Computed values

[r2SCAN+rVV10] film of cubic Cu3TaSe4(100) on cubic Si(110), fit 4: shortest distance across = 2.35 Å
[r2SCAN+rVV10] film of orthorhombic CuSe2(010) on tetragonal Cu2ZnGeSe4(103): shortest distance across = 2.34 Å, interface dipole = 0.22 eV
[r2SCAN+rVV10] film of antifluorite Rh2P(110) on orthorhombic Bi2S3(100): shortest distance across = 2.38 Å, interface dipole = 0.29 eV
[r2SCAN+rVV10] film of hexagonal NiAs(10-10) on cubic GaAs(110): shortest distance across = 2.41 Å, interface dipole = 0.29 eV
[r2SCAN+rVV10] film of cubic YB6(110) on orthorhombic SrHfO3(001): shortest distance across = 1.43 Å, interface dipole = 1.73 eV
[r2SCAN+rVV10] P63/mmc Ti(0001) on R-3m YOF(0001): shortest distance across = 2.10 Å, interface dipole = 2.20 eV
[r2SCAN+rVV10] film of trigonal La2O3(0001) on cubic C(111): shortest distance across = 1.42 Å
[r2SCAN+rVV10] Cmcm YGe(010) on Fm-3m Xe(110): shortest distance across = 3.41 Å, interface dipole = 0.83 eV
[r2SCAN+rVV10] I4/mmm In(101) on P4mm PbTiO3(100): shortest distance across = 2.44 Å, interface dipole = 0.34 eV
[r2SCAN+rVV10] film of tetragonal NbRu(101) on 2H delafossite AgAlO2(10-10): shortest distance across = 1.93 Å, interface dipole = -0.216 eV
[r2SCAN+rVV10] Fd-3m MgIn2S4(100) on R-3c LaAlO3(01-12): shortest distance across = 1.95 Å
[r2SCAN+rVV10] P63/mmc Dy(10-10) on F-43m GaAs(100): shortest distance across = 2.78 Å
[r2SCAN+rVV10] film of CsCl-type HoMg(111) on cubic Ge(111): shortest distance across = 2.66 Å, interface dipole = -1.91 eV
[r2SCAN+rVV10] film of hexagonal Ru(0001) on cubic GaN(110): shortest distance across = 2.18 Å, interface dipole = 0.59 eV
[r2SCAN+rVV10] film of hexagonal Zn(10-10) on trigonal SiO2(10-10): shortest distance across = 2.03 Å
[r2SCAN+rVV10] film of hexagonal AlN(10-10) on SiO2(001) (P4_12_12): shortest distance across = 1.77 Å
[r2SCAN+rVV10] film of cubic SrMg(110) on orthorhombic ScAlN2(010) [wurtzite (10-10)]: shortest distance across = 2.37 Å, interface dipole = 1.43 eV
[r2SCAN+rVV10] P3221 SiO2(10-10) on I-42d AgInSe2(101): shortest distance across = 2.02 Å
[r2SCAN+rVV10] Fm-3m VN(100) on P-43m Cu3NbSe4(100): shortest distance across = 1.89 Å
[r2SCAN+rVV10] film of orthorhombic Ni2Si(100) on cubic C(110): shortest distance across = 1.96 Å
[r2SCAN+rVV10] I4/mmm In(101) on C2/m Al2O3(100): shortest distance across = 3.16 Å, interface dipole = 0.341 eV
[r2SCAN+rVV10] Pm-3m SmRh(100) on Fd-3m Si(100): shortest distance across = 2.25 Å, interface dipole = -0.688 eV
[r2SCAN+rVV10] film of trigonal BeF2(10-10) on trigonal SiO2(01-11): shortest distance across = 1.47 Å
[r2SCAN+rVV10] film of trigonal Sc2C(0001) on cubic CdSe(110): shortest distance across = 2.65 Å, interface dipole = -0.227 eV
[r2SCAN+rVV10] F-43m GaSb(100) on Pnma Sb2Se3(100): shortest distance across = 2.46 Å
[r2SCAN+rVV10] film of tetragonal Ni3P(100) on tetragonal Sr2TiO4(001): shortest distance across = 1.81 Å, interface dipole = 2.90 eV
[r2SCAN+rVV10] Pmmn Ag3Sn(100) on Pbcn CaNb2O6(100): shortest distance across = 2.36 Å, interface dipole = 3.22 eV
[r2SCAN+rVV10] P63/mmc Ti3AlC2(0001) on Pmc21 ScAlN2(010) [wurtzite (10-10)]: shortest distance across = 2.15 Å, interface dipole = 3.09 eV
[r2SCAN+rVV10] film of hexagonal AuSn(10-11) on cubic BaSnO3(100): shortest distance across = 2.13 Å, interface dipole = 0.115 eV
[r2SCAN+rVV10] film of hexagonal Tm(10-11) on tetragonal NbP(001): shortest distance across = 2.94 Å
[r2SCAN+rVV10] P-43m Cu3TaSe4(100) on Fm-3m Cs2TeBr6(100): shortest distance across = 2.32 Å
[r2SCAN+rVV10] R3c BiAlO3(11-20) on Fm-3m PbS(110): shortest distance across = 2.43 Å